Calculated properties

Task: estimate the rVV10 result for C₆H₆ClNO (space group P2₁, No. 4).
Answer: volume of the unit cell (Z = 2) 301.5 Å³

Q: What does PBEsol give for Ca₃NbO₈V (space group Cm, No. 8)?
A: The volume of the unit cell (Z = 2) is 356.5 Å³.

Task: estimate the PBEsol result for B₄FePt₃ (space group Pm, No. 6).
Answer: cell volume 79.18 Å³, number of atoms in the cell 8 and volume per atom 9.897 Å³

Task: estimate the r2SCAN+rVV10 result for PClF2 (space group P21/m).
Answer: cell volume (8 atoms) 158.2 Å³ and volume per atom 19.78 Å³

Task: estimate the r2SCAN result for BeCu₃Te₄ (space group P-43m, No. 215).
Answer: cell volume (Z = 1) 194.4 Å³

Q: What does r2SCAN+rVV10 give for NH4C2HO4N6 (space group P21/c)?
A: The cell volume V (72 atoms) is 647.3 Å³.

Q: What does SevenNet-l3i5 (machine-learned potential) give for Mo₄Si₃V (space group I4/mcm, No. 140)?
A: The unit cell volume is 452.5 Å³ and the number of formula units Z is 4.

Task: estimate the PBEsol result for Ag₂Sn₂Te₃ (space group P2₁/c, No. 14).
Answer: volume of the conventional unit cell 374.6 Å³ and number of atoms in the cell 14

Q: What does r2SCAN give for AgCdVO4 (space group Pnma)?
A: The unit cell volume is 374.6 Å³ and the number of atoms in the cell is 28.

Q: What does PBEsol give for AgCu₂ (space group I4/mmm, No. 139)?
A: The volume of the unit cell (Z = 2) is 79.03 Å³.

Q: What does r2SCAN give for LaMgPd₄Sn₂ (space group R-3m, No. 166)?
A: The unit cell volume (hexagonal axes, Z = 3) is 471.6 Å³.

Q: What does revPBE give for AlNb (space group R-3m, No. 166)?
A: The unit-cell volume (hexagonal axes) is 105.4 Å³ and the number of atoms in the cell is 6.

Task: estimate the MACE-MPA-0 (machine-learned potential) result for GeN₂OSi (space group P2₁, No. 4).
Answer: cell volume 132.3 Å³ and number of atoms in the cell 10

Q: What does PBEsol give for AlLi₂Pd (space group F-43m, No. 216)?
A: The unit cell volume is 220.0 Å³ and the number of formula units Z is 4.

Q: What does r2SCAN give for Hf₃Sn₃Ti₂ (space group P6₃/mcm, No. 193)?
A: The unit cell volume is 326.2 Å³ and the number of atoms in the cell is 16.

Q: What does r2SCAN give for PdPt4Zn2 (space group R-3m)?
A: The unit-cell volume (hexagonal axes, 21 atoms) is 308.9 Å³.

Task: estimate the r2SCAN result for Sn₃Sr₅ (space group I4/mcm, No. 140).
Answer: unit cell volume 1218 Å³ and number of atoms in the cell 32

Task: estimate the SevenNet-0 (machine-learned potential) result for CaTiCl5 (space group C2/c).
Answer: cell volume V (28 atoms) 764.3 Å³ and volume per atom 27.30 Å³

Task: estimate the r2SCAN result for K₂NbO₆Ru (space group P4/mmm, No. 123).
Answer: cell volume (10 atoms) 122.3 Å³ and volume per atom 12.23 Å³

Task: estimate the PBEsol+D3 result for calcite CaCO3 (space group R-3c).
Answer: conventional cell volume (hexagonal axes) 359.5 Å³ and number of formula units Z 6

Task: estimate the LDA result for CuPt-ordered AsGa₂P.
Answer: unit-cell volume (hexagonal axes) 254.0 Å³ and number of formula units Z 3

Q: What does WC give for AuGaSe₂ (space group P4₂/m, No. 84)?
A: The unit cell volume (Z = 2) is 233.0 Å³.

Q: What does vdW-DF3-opt1 give for CdHg₃Se₄ (space group R3m, No. 160)?
A: The cell volume V (hexagonal axes) is 700.3 Å³ and the number of formula units Z is 3.

Task: estimate the PBE result for As₃Ga₄Sb (space group Pmm2, No. 25).
Answer: volume of the conventional unit cell 203.6 Å³ and number of formula units Z 1

Task: estimate the rVV10 result for C₆H₈N₁₀O₁₀ (space group P-1, No. 2).
Answer: cell volume 338.9 Å³, number of atoms in the cell 34 and volume per atom 9.967 Å³

Q: What does r2SCAN give for Sc2AgIn (space group P4/mmm)?
A: The unit cell volume is 85.12 Å³, the number of formula units Z is 1 and the volume per atom is 21.28 Å³.

Task: estimate the r2SCAN result for F₆GaMg₂Rb (space group R3m, No. 160).
Answer: unit cell volume (hexagonal axes, 30 atoms) 393.9 Å³

Task: estimate the r2SCAN result for AsS₃Y₄ (space group Pm-3m, No. 221).
Answer: unit cell volume (Z = 1) 176.5 Å³

Task: estimate the PBEsol result for FeGa₂Hf₂ (space group P4/mbm, No. 127).
Answer: volume of the conventional unit cell 166.4 Å³ and number of formula units Z 2

Task: estimate the r2SCAN result for Ca₈Cu₂Mg (space group C2/m, No. 12).
Answer: unit cell volume 732.8 Å³ and number of atoms in the cell 22

Task: estimate the PET-OMat-S (machine-learned potential) result for CSi3 (space group P21/m).
Answer: volume of the unit cell (Z = 4) 242.9 Å³

Q: What does r2SCAN give for Sr2RhTiO6 (space group C2/m)?
A: The unit cell volume is 238.8 Å³, the number of formula units Z is 2 and the volume per atom is 11.94 Å³.